First-principles data

Task: estimate the r²SCAN result for YNiP [P-6m2, hexagonal].
Answer: first-neighbor distance r(Ni–P) 2.23 Å and first-neighbor distance r(Y–Ni) 2.97 Å

Task: estimate the r2SCAN+rVV10 result for C16H12N3O4Re [P-1].
Answer: first-neighbor distance r(H–C) 1.08 Å, first-neighbor distance r(C–O) 1.16 Å, first-neighbor distance r(N–C) 1.34 Å and first-neighbor distance r(Re–C) 1.91 Å

Task: estimate the r²SCAN result for Pr5Mg41 [I4/m, tetragonal].
Answer: smallest magnesium–magnesium separation d_min 2.87 Å and first-neighbor distance r(Pr–Mg) 3.41 Å

Task: estimate the r²SCAN result for Ti5Sn2Sb [Pbam, orthorhombic].
Answer: first-neighbor distance r(Ti–Sb) 2.72 Å, smallest titanium–titanium separation d_min 2.72 Å and first-neighbor distance r(Ti–Sn) 2.78 Å

Q: What does r2SCAN+U+rVV10 give for GdCrCl6 [C2, monoclinic]?
A: The first-neighbor distance r(Cr–Cl) is 2.36 Å and the first-neighbor distance r(Gd–Cl) is 2.66 Å.

Task: estimate the r2SCAN+U result for V7Sb3O24 [P1].
Answer: first-neighbor distance r(V–O) 1.64 Å and first-neighbor distance r(Sb–O) 1.95 Å

Q: What does r²SCAN give for V6Mn5Ru [Immm, orthorhombic]?
A: The first-neighbor distance r(V–Mn) is 2.58 Å and the first-neighbor distance r(V–Ru) is 2.59 Å.

Q: What does r²SCAN give for Ba2SrAl [P4/mmm, tetragonal]?
A: The first-neighbor distance r(Ba–Al) is 3.56 Å and the smallest strontium–strontium separation d_min is 4.26 Å.

Q: What does r²SCAN give for PdInBi [F-43m, cubic]?
A: The first-neighbor distance r(Pd–Bi) is 2.86 Å and the first-neighbor distance r(Pd–In) is 2.86 Å.

Q: What does r2SCAN+rVV10 give for Ba5IrBr5 [C2/m, monoclinic]?
A: The first-neighbor distance r(Ba–Ir) is 2.83 Å and the first-neighbor distance r(Ba–Br) is 3.27 Å.

Task: estimate the r2SCAN+rVV10 result for K8I3BrCl4 [R-3m, rhombohedral].
Answer: first-neighbor distance r(K–Cl) 3.15 Å, first-neighbor distance r(K–Br) 3.34 Å and first-neighbor distance r(K–I) 3.42 Å

Task: estimate the r²SCAN result for BaZnSn4 [Cmcm, orthorhombic].
Answer: first-neighbor distance r(Zn–Sn) 2.71 Å, smallest tin–tin separation d_min 2.83 Å and first-neighbor distance r(Ba–Sn) 3.58 Å

Q: What does r²SCAN give for CaMnOS [Cmc21]?
A: The first-neighbor distance r(Mn–O) is 1.95 Å, the first-neighbor distance r(Ca–O) is 2.29 Å and the first-neighbor distance r(Mn–S) is 2.44 Å.

Task: estimate the r2SCAN+rVV10 result for SrGaAs [Pnma, orthorhombic].
Answer: first-neighbor distance r(Ga–As) 2.55 Å and first-neighbor distance r(Sr–As) 3.06 Å

Q: What does r²SCAN give for Cr2AlC [R-3m]?
A: The first-neighbor distance r(Cr–C) is 1.99 Å and the first-neighbor distance r(Cr–Al) is 2.73 Å.

Task: estimate the r²SCAN result for Ti2PSe [R3m, rhombohedral].
Answer: first-neighbor distance r(Ti–P) 2.43 Å and first-neighbor distance r(Ti–Se) 2.66 Å

Q: What does r2SCAN+rVV10 give for C24H12Cl4FeO10S8 [C2/m, monoclinic]?
A: The first-neighbor distance r(H–O) is 0.99 Å, the first-neighbor distance r(H–C) is 1.08 Å, the first-neighbor distance r(C–O) is 1.24 Å, the smallest carbon–carbon separation d_min is 1.34 Å, the first-neighbor distance r(C–S) is 1.72 Å and the first-neighbor distance r(C–Cl) is 1.73 Å.

Task: estimate the r2SCAN+rVV10 result for In3BrCl5 [Cmmm, orthorhombic].
Answer: first-neighbor distance r(In–Cl) 2.45 Å and first-neighbor distance r(In–Br) 2.74 Å

Task: estimate the r²SCAN result for Hf3NbZn4 [P4/mmm, tetragonal].
Answer: first-neighbor distance r(Nb–Zn) 2.77 Å and first-neighbor distance r(Hf–Zn) 2.83 Å

Q: What does r2SCAN+rVV10 give for RbBaPaSe4 [I4mm, tetragonal]?
A: The first-neighbor distance r(Pa–Se) is 2.68 Å, the first-neighbor distance r(Ba–Se) is 3.22 Å and the first-neighbor distance r(Rb–Se) is 3.27 Å.

Task: estimate the r²SCAN result for Hf4SiC2P [P-6m2, hexagonal].
Answer: first-neighbor distance r(Hf–C) 2.30 Å, first-neighbor distance r(Hf–P) 2.61 Å and first-neighbor distance r(Hf–Si) 2.80 Å

Q: What does r²SCAN give for NiIr [C2/m]?
A: The first-neighbor distance r(Ni–Ir) is 2.55 Å.

Q: What does r²SCAN give for Li6PaO6 [R-3m, rhombohedral]?
A: The first-neighbor distance r(Li–O) is 1.94 Å and the first-neighbor distance r(Pa–O) is 2.15 Å.

Task: estimate the r2SCAN+rVV10 result for C12H8ClN3OS [P-1, triclinic].
Answer: first-neighbor distance r(H–N) 1.03 Å, first-neighbor distance r(C–H) 1.08 Å, first-neighbor distance r(C–N) 1.31 Å, smallest carbon–carbon separation d_min 1.36 Å, first-neighbor distance r(C–O) 1.36 Å and first-neighbor distance r(C–S) 1.67 Å

Task: estimate the r²SCAN result for FeCuSb4 [P2/m, monoclinic].
Answer: first-neighbor distance r(Fe–Sb) 2.53 Å and first-neighbor distance r(Cu–Sb) 2.64 Å

Q: What does r2SCAN+U give for Li2Pb2CuB4O10 [C2/c, monoclinic]?
A: The first-neighbor distance r(B–O) is 1.34 Å, the first-neighbor distance r(Li–O) is 1.87 Å, the first-neighbor distance r(Cu–O) is 1.93 Å and the first-neighbor distance r(Pb–O) is 2.23 Å.

Task: estimate the r²SCAN result for Li3NdSb2 [P-3m1, trigonal].
Answer: first-neighbor distance r(Li–Sb) 2.75 Å, smallest lithium–lithium separation d_min 2.86 Å and first-neighbor distance r(Nd–Sb) 3.25 Å

Task: estimate the r2SCAN+rVV10 result for Cs3La2SmS6 [C2/m, monoclinic].
Answer: first-neighbor distance r(Sm–S) 2.84 Å, first-neighbor distance r(La–S) 2.91 Å and first-neighbor distance r(Cs–S) 3.49 Å

Q: What does r²SCAN give for CoTi3Te6 [R-3]?
A: The first-neighbor distance r(Co–Te) is 2.73 Å and the first-neighbor distance r(Ti–Te) is 2.78 Å.

Q: What does r2SCAN+U+rVV10 give for allochalcoselite (PbCu6O2(SeO3)2Cl5)?
A: The first-neighbor distance r(Se–O) is 1.69 Å, the first-neighbor distance r(Cu–O) is 1.89 Å, the first-neighbor distance r(Cu–Cl) is 2.10 Å and the first-neighbor distance r(Pb–O) is 2.40 Å.

Task: estimate the r²SCAN result for Sc2Cr4Ni3C3 [C2/c, monoclinic].
Answer: first-neighbor distance r(Cr–C) 1.93 Å, first-neighbor distance r(Sc–C) 2.30 Å and first-neighbor distance r(Cr–Ni) 2.52 Å

Q: What does r²SCAN give for Sr2MgPt3Ge4 [P-4m2, tetragonal]?
A: The first-neighbor distance r(Pt–Ge) is 2.52 Å, the first-neighbor distance r(Mg–Ge) is 2.66 Å and the first-neighbor distance r(Sr–Ge) is 3.32 Å.